First-principles data

GeP2Se6 (R3, #146) was studied in r²SCAN+rVV10, where its field gradient Vzz (Ge) equals -0.27 ×10²¹ V/m², its field gradient's asymmetry (Ge) equals 0.00, its quadrupole coupling size (Ge) equals 1.26 MHz and its highest NQR line (Ge) equals 0.210 MHz.

Zr2PbP (P63/mmc) (-1.5% biaxial strain in the (10-10) plane) was studied in vdW-DF3-opt2 (remark: doubtful: the average over energy may be far from the value at the Fermi level itself, and can even change the other way), where its density of states within about 0.2 eV of the Fermi level equals 0.730 states/eV per atom.

Within r2SCAN, Al2AgTa (P4/mmm, #123) is found to have an absorption of a small sphere in water (400 to 700 nm) of 13 μm²/μm³ and an absorption of a small sphere in water (700 to 1350 nm) of 4.8 μm²/μm³.

The (0001) surface of Sb2Se3 (R-3c) (ending in Sb over 3 Se, from the bulk band edges) was studied in r²SCAN+rVV10, where its surface electron affinity equals 3.76 eV. Experimentally, Sb2Se3 (Pnma) has a surface electron affinity of 4.15 eV.

PdNb2(100) (Fmmm, #69) (d_slab = 9.0 Å) was studied in mBEEF (remark: doubtful: it includes the strain energy of another functional's geometry), where its surface energy equals 2.30 J/m2.

Within r2SCAN, the (100) surface of YPdPt2 (P4/mmm) (ending in half a plane of PdPt over YPt) is found to have an outer atoms move out from slab middle (Pd) of -0.19 Å and an outer atoms move out from slab middle (Pt) of -0.28 Å.

LaMgSrBaTe4 (P2/m, #10) was studied in MS0 (remark: doubtful: it includes the strain energy of another functional's geometry), where its formation energy equals -1.52 eV/atom.

UGeS (P4/nmm, #129) was studied in r2SCAN, where its net magnetic moment equals 0.00 μB/atom.

Fr2LiPd3F12 (R-3m) was studied in r2SCAN, where its magnetisation equals 0.039 T.

Y2Mg3Au2 (C2/m) was studied in r2SCAN, where its electrons outside the atoms per formula unit equals 0.20.

Within r2SCAN, Cs2PbC2O6 (R-3m, #166) is found to have an electron density of states mass of 1.6 m_e, an effective density of conduction states at 300 K of 5.3e+19 per cm³, a distance to the next conduction band of 0.98 eV, a hole mass of 3.6 m_e, a hole density of states mass of 4.5 m_e and an effective density of valence states at 300 K of 2.4e+20 per cm³.

Within r2SCAN, Ga3In2P3S3 (Pmm2, #25) (temp. 300 K) is found to have a frequency below which heat is carried in 100 nm grains (50%) of 75 cm-1 and a frequency below which heat is carried in 100 nm grains (90%) of 167 cm-1.

Within r²SCAN+rVV10, ZnCuRuZr (Pmmm, #47) is found to have a formation energy of -0.25 eV/atom.

Within r²SCAN+rVV10, SnO2-Al2O3-In2O3 glass (20.7 mol% Al2O3 and 12.7 mol% In2O3, balance SnO2) (remark: a learned potential made the glass) is found to have a density of 5.856 g/cm³, a Young's modulus of 136.431 GPa, a mean coordination of the cations of 5.523, a mean bond length of 2.022 Å and a formation energy of -2.169 eV/atom.

Within r2SCAN, interstitial Ti in amorphous AlN (mean over sites, Fermi level at the valence band's top, against ω-Ti) (remark: the same calculation in HSE06 failed its lab check in oxides; a learned potential made the glass) is found to have a formation energy (charge +3) of -1.96 eV, a formation energy (charge +2) of -1.10 eV, a formation energy (charge +1) of 0.59 eV and a formation energy (charge 0) of 2.69 eV.

ZrSe2 (R-3m, #166) was studied in HSE06 with spin–orbit coupling, where its undoped Seebeck coefficient (600 K) equals -14 μV/K and its undoped Seebeck coefficient (900 K) equals -44 μV/K.